C$_2$H$_9$NO$_6$P$_2$ (P-1) by r²SCAN+rVV10 (remark: has imaginary modes; without LO-TO splitting) → maximum zone-center phonon frequency (no LO-TO splitting) 3413 cm-1
spinel CdIn$_2$O$_4$ (Fd-3m) by DFT-r2SCAN (remark: without LO-TO splitting) → maximum zone-center phonon frequency (no LO-TO splitting) 602 cm-1
TiAl3-type Pd$_3$In, +1.5% uniaxial strain parallel to [110] by DFT-r2SCAN (remark: without LO-TO splitting) → maximum zone-center phonon frequency (no LO-TO splitting) 198 cm-1
C$_{13}$H$_{16}$Ru (P-1), pressure: 4 GPa by HSE06+D3(BJ) (remark: without LO-TO splitting) → maximum zone-center phonon frequency (no LO-TO splitting) 3278 cm-1
φ-AgIn$_2$, (001) biaxial strain, ε = -2% by PET-MAD-S 1.6 (machine-learned potential) (remark: without LO-TO splitting) → maximum zone-center phonon frequency (no LO-TO splitting) 161 cm-1
Ca1 O6 Ru1 Sr1 Y1 (Pc) by DFT-r2SCAN (remark: without LO-TO splitting) → maximum zone-center phonon frequency (no LO-TO splitting) 746 cm-1
C1 Ge4 Sn3 (P3m1) by PET-OMAD-S (machine-learned potential) (remark: without LO-TO splitting) → maximum zone-center phonon frequency (no LO-TO splitting) 574 cm-1
Mn2 S1 Se3 (Pm) by r²SCAN+rVV10 (remark: without LO-TO splitting) → maximum zone-center phonon frequency (no LO-TO splitting) 332 cm-1
Cu2 S4 V1 (P-42m), (001) biaxial strain, ε = +1.6% by HSE06+D3(BJ) (remark: without LO-TO splitting) → maximum zone-center phonon frequency (no LO-TO splitting) 478 cm-1
Ge1 La2 Rh3 (R-3m), (0001) biaxial strain, ε = -3% by DFT-PBEsol (remark: without LO-TO splitting) → maximum zone-center phonon frequency (no LO-TO splitting) 277 cm-1
Cu2 S4 Si1 Sr1 (I-42m), (001) biaxial strain, ε = +3.6% by DFT-HSE06 (remark: without LO-TO splitting) → maximum zone-center phonon frequency (no LO-TO splitting) 517 cm-1
A15 Ta$_3$Au, (001) biaxial strain, ε = +1% by HSE12 (remark: without LO-TO splitting) → maximum zone-center phonon frequency (no LO-TO splitting) 260 cm-1
Mg3ZrTi2N6 (C2/m) by DFT-r2SCAN (remark: has imaginary modes; without LO-TO splitting) → maximum zone-center phonon frequency (no LO-TO splitting) 698 cm-1
LaTiAs2 (R-3m) by DFT-HSE06 (remark: without LO-TO splitting) → maximum zone-center phonon frequency (no LO-TO splitting) 264 cm-1
Co1 Fe1 (Amm2) by MACE-MPA-0 (machine-learned potential) (remark: without LO-TO splitting) → maximum zone-center phonon frequency (no LO-TO splitting) 215 cm-1
Au1 F4 Na1 (P4/mmm) by SevenNet-0 (machine-learned potential) (remark: without LO-TO splitting) → maximum zone-center phonon frequency (no LO-TO splitting) 468 cm-1
KLaPdO3 (C2/m) by DFT-r2SCAN (remark: without LO-TO splitting) → maximum zone-center phonon frequency (no LO-TO splitting) 607 cm-1
Hf1 N1 O3 Ta1 (P2$_1$) by DFT-r2SCAN (remark: without LO-TO splitting) → maximum zone-center phonon frequency (no LO-TO splitting) 813 cm-1
Hf1 Si1 Zr1 (P4/nmm) by PET-OMat-S (machine-learned potential) (remark: without LO-TO splitting) → maximum zone-center phonon frequency (no LO-TO splitting) 321 cm-1
Pb2AlNbO6 (I4/m) by Hartree-Fock (remark: without LO-TO splitting) → maximum zone-center phonon frequency (no LO-TO splitting) 878 cm-1
Ag1 C1 N1 O1 (Cmcm), (010) biaxial strain, ε = +1.6% by HSE06+D3 (remark: doubtful: it relaxed to a cell whose proportions differ from the given one's by over 8%; without LO-TO splitting) → maximum zone-center phonon frequency (no LO-TO splitting) 2283 cm-1
Co1 Cr4 Mg1 O8 (I-4m2) by r²SCAN+U (remark: without LO-TO splitting) → maximum zone-center phonon frequency (no LO-TO splitting) 684 cm-1
H5 K1 Rb4 (R-3m), in the unit cell of Cs$_4$KH$_5$ by DFT-r2SCAN (remark: without LO-TO splitting) → maximum zone-center phonon frequency (no LO-TO splitting) 670 cm-1
Cl6 Sn1 Zr1 (R-3), -0.8% uniaxial strain parallel to [0001] by DFT-HSE06 (remark: without LO-TO splitting) → maximum zone-center phonon frequency (no LO-TO splitting) 327 cm-1
HgC$_4$N$_3$H$_5$Cl$_2$ (P2$_1$/m) by r²SCAN+rVV10 (remark: without LO-TO splitting) → maximum zone-center phonon frequency (no LO-TO splitting) 3528 cm-1
Hg5 Se2 Te3 (R3m) by DFT-r2SCAN (remark: without LO-TO splitting) → maximum zone-center phonon frequency (no LO-TO splitting) 166 cm-1
Na2CuP (Cmcm) by DFT-r2SCAN (remark: without LO-TO splitting) → maximum zone-center phonon frequency (no LO-TO splitting) 374 cm-1
Hf3 Pt1 Rh2 (P4/mmm) by DFT-PBEsol (remark: without LO-TO splitting) → maximum zone-center phonon frequency (no LO-TO splitting) 146 cm-1
Mg7 Se2 Te5 (R3m) by DFT-PBEsol (remark: without LO-TO splitting) → maximum zone-center phonon frequency (no LO-TO splitting) 311 cm-1
Pb1 Se5 Sn4 (I4/m) by SOGGA (remark: without LO-TO splitting) → maximum zone-center phonon frequency (no LO-TO splitting) 132 cm-1
Ca1 O8 Sr1 Zr3 (Cm) by DFT-PBEsol (remark: without LO-TO splitting) → maximum zone-center phonon frequency (no LO-TO splitting) 635 cm-1
I6 Na2 Pd1 (R-3) by vdW-DF-cx (remark: without LO-TO splitting) → maximum zone-center phonon frequency (no LO-TO splitting) 191 cm-1